Calculated properties

Formula & Symmetry & System & Method & Remark & Result \\
\hline
tetragonal AlSbO$_{4}$ & I4$_{1}$md & at T = 600 K & r2SCAN meta-GGA & - & κ$_{lat}$ 12 W/(m K); κ$_{lat}$ without phonon-isotope scattering 12 W/(m K); κ$_{lat}$ (grain size 100 nm) 8.1 W/(m K); thermal diffusivity of the lattice 3.4 mm²/s; C$_{V}$ 3.63 MJ/(m³ K); heat-capacity-weighted anharmonic linewidth (% of frequency) 1.8 \\
trigonal tin tungsten molybdenum telluride Sn$_{2}$WMoTe$_{8}$ & P3m1 & - & rev-vdW-DF2 & - & theoretical band gap 0.0 eV \\
tetragonal nickel platinum tin silicide Ni$_{2}$Pt$_{2}$SnSi & P4mm & - & r2SCAN meta-GGA & - & plasma frequency ω$_{p}$ 3.50 eV; r.m.s. Fermi speed 5.31 ×10⁵ m/s; ρ$_{0}$ × λ 24.6 ×10⁻¹⁶ Ω m²; minimum plasma frequency 3.12 eV; maximum plasma energy ħω_p 3.68 eV; ρ × λ (best axis) 23.1 ×10⁻¹⁶ Ω m² \\
L12 Ni3Fe & Pm-3m & +3% biaxial strain in the (111) plane & MACE-MPA-0 (machine-learned potential) & - & E$_{strain}$ 23.93 meV per atom; average in-plane stress (tensile positive) 10.67 GPa \\
hexagonal ytterbium manganese phosphide Yb$_{2}$Mn$_{12}$P$_{7}$ & P$\bar{6}$ & - & r2SCAN meta-GGA & metallic, and in good metals electrons carry most of the heat & Pugh's ratio B/G 1.10; longitudinal acoustic velocity 5.11 km/s; sound velocity v$_{T}$ (shear mode) 3.28 km/s; average sound speed v$_{avg}$ 3.60 km/s; Debye temp. 443 K; theoretical minimum κ$_{L}$ 1.1 W/(m K) \\
orthorhombic SrAg$_{2}$InGa intermetallic & Imm2 & (010) slab, thickness t = 4.5 Å & r2SCAN meta-GGA & - & DOS within ~0.2 eV of E$_{F}$ 0.535 states/eV per atom \\
CeLiGe & P63/mmc & - & DFT (PBEsol) & - & degree of spin polarisation around E$_{F}$ 80.34 %; maximum local spin moment 0.612 Bohr magnetons \\
orthorhombic calcium gallium nitride Ca$_{5}$Ga$_{2}$N$_{4}$ & Cmce & at T = 300 K & r2SCAN meta-GGA & - & frequency below which phonons contribute 50% of κ$_{L}$ 60 cm-1; frequency below which phonons contribute 90% of κ$_{L}$ 175 cm-1 \\
orthorhombic Ti$_{4}$Mn$_{3}$Cu intermetallic & Pmmm & - & r2SCAN + spin-orbit coupling & - & m$_{orb}$(Cu) for M ∥ b -0.001 Bohr magnetons; orbital contribution to the Cu magnetic moment with spins oriented along the a axis -0.003 Bohr magnetons \\
RbNa3WO5 & C2/m & - & r2SCAN meta-GGA & - & distance to the convex hull 0.0 meV per atom; E$_{coh}$ 4.77 eV atom⁻¹; mass density 4.61 g cm⁻³; formation energy E$_{f}$ calculated with spin–orbit coupling (SOC) -2.151 eV atom⁻¹ \\
ZrTi4Se10 & P-3m1 & at 2 GPa & r2SCAN+rVV10 & - & DOS within ~0.4 eV of E$_{F}$ 0.295 states/eV per atom \\
tetragonal strontium sulfide SrS$_{2}$ & I4/mcm & - & r2SCAN meta-GGA & - & K$_{0}$ 53 GPa \\
monoclinic Ca(N$_{2}$H$_{4}$)$_{2}$(BH$_{4}$)$_{2}$ & C2/m & - & r2SCAN+rVV10 & without LO-TO splitting & highest Γ-point phonon frequency 3477 cm-1 \\
BaB2Se4 & Cccm & Se on B's site, in the growth that favours it most & r2SCAN+rVV10 with HSE06 band edges & - & defect formation energy at the valence band maximum (q = +3) 1.06 eV \\
Zn4P6ON12 & I-43m & C on N's site, in equilibrium with the phases into which the crystal would decompose & r2SCAN with HSE06 band edges & - & defect formation energy at the valence band maximum (q = +1) 1.85 eV; defect formation energy at the valence band maximum (q = 0) 2.41 eV; defect formation energy at the valence band maximum (q = -1) 4.88 eV \\
P42/mnm MnF2(110) on R-3m SrCN2(01-12) & - & - & r2SCAN+rVV10 & - & work of separation per unit area 0.895 J/m2; shortest distance across the interface 2.14 Å; interface dipole (ID) 1.23 eV \\
B33 ZrCo & - & - & r2SCAN meta-GGA & - & AFM ordering temperature (T$_{N}$) 302 K; molecular-field ordering temperature 426 K \\
B2 NdMg & - & - & r2SCAN meta-GGA & - & Bader volume averaged over Nd sites 30.7 Å³; Bader volume averaged over Mg sites 28.3 Å³ \\
VSnTlF6 & P1, No. 1 & - & r2SCAN+U & - & magnitude of the spin contribution to the vanadium magnetic moment in the presence of SOC 1.48 Bohr magnetons; net spin moment μ$_{S}$ from a spin-orbit calculation 2.00 μB per formula unit \\
amorphous Al$_{2}$HfO$_{5}$ & - & point defect S$_{O}$ & HSE06 hybrid DFT & this method failed its lab check; a learned potential made the glass & SD of the (+2/+1) level above E$_{V}$ over sites 0.27 eV; SD of the (+1/0) level above E$_{V}$ over sites 0.55 eV; SD of the (+2/0) level above E$_{V}$ over sites 0.35 eV \\
Ca2Sn & Pnma & holes & HSE06 + spin-orbit coupling & - & 300 K Seebeck coefficient when doped to 1e+18 carriers per cubic centimeter 391 μV/K; 300 K Seebeck coefficient when doped to 1e+19 carriers per cubic centimeter 202 μV/K; 300 K Seebeck coefficient when doped to 1e+20 carriers per cubic centimeter 66 μV/K \\
monoclinic titanium nickel palladium arsenide Ti$_{3}$Ni$_{2}$Pd$_{2}$As$_{4}$ & Pm & - & r2SCAN meta-GGA & - & n(Ti 3d) per atom summed over filled states 2.9; centre of gravity of the occupied Ti 3d states with respect to the Fermi energy -2.28 eV; n(Ni 3d) per atom summed over filled states 8.9; centre of gravity of the occupied Ni 3d states with respect to the Fermi energy -2.32 eV; n(Pd 4d) per atom summed over filled states 9.2; centre of gravity of the occupied Pd 4d states with respect to the Fermi energy -3.79 eV \\
orthorhombic potassium indium chloride K$_{3}$InCl$_{4}$ & Cmmm & - & r2SCAN+rVV10 & - & effective mass of electrons 0.74 m_0 \\
tetragonal NbNi$_{4}$Al$_{5}$ intermetallic & P4/mmm & - & r2SCAN meta-GGA & - & DOS within ~0.4 eV of E$_{F}$ 0.409 states/eV per atom \\
RbLiPuS3 & Cmcm & - & r2SCAN+rVV10 & - & magnitude of the spin contribution to the plutonium magnetic moment in the presence of SOC 3.82 Bohr magnetons; net spin moment μ$_{S}$ from a spin-orbit calculation 3.85 μB per formula unit \\
hexagonal rubidium silver oxide Rb$_{6}$Ag$_{2}$O & P6$_{3}$mc & - & r2SCAN meta-GGA & - & ΔE$_{f}$ -0.3 eV atom⁻¹ \\
orthorhombic zinc cobalt palladium oxide ZnCoPdO$_{4}$ (011) surface & Imma & terminated by half a plane of Pd over Zn & r2SCAN meta-GGA & - & perpendicular relaxation of the outermost palladium atoms away from the slab's central plane 0.28 Å \\
trigonal Ir$_{2}$CoAl intermetallic & P3m1 & - & HSE06 hybrid DFT & doubtful: it includes the strain energy of another functional's geometry & ΔE$_{f}$ -0.2 eV atom⁻¹ \\
Gd2GaSbO7 & Imma & - & r2SCAN meta-GGA & - & Bader volume averaged over Gd sites 14.2 Å³; Bader volume averaged over Ga sites 7.3 Å³; Bader volume averaged over Sb sites 9.0 Å³; Bader volume averaged over O sites 13.0 Å³ \\
Sr on top of α-Ga$_{2}$O$_{3}$ (0001) & - & - & r2SCAN meta-GGA & - & interfacial energy γ -3.10 J/m2 \\
Rb3(O2)2F & Immm & - & r2SCAN meta-GGA & - & elastic constant C$_{44}$ 5.2 GPa; elastic constant C$_{55}$ 5.9 GPa; elastic constant C$_{66}$ 20.5 GPa \\
rhombohedral Pd$_{2}$Co$_{3}$Ni$_{2}$ intermetallic & R3m & -3% (11$\bar{2}$0) biaxial strain, out-of-plane dimension fixed & DFT (PBEsol) & - & avg. NN distance r$_{NN}$ 2.409 Å; smallest first-neighbour distance of cobalt 2.352 Å; largest Co–ligand distance in the first coordination shell 2.572 Å \\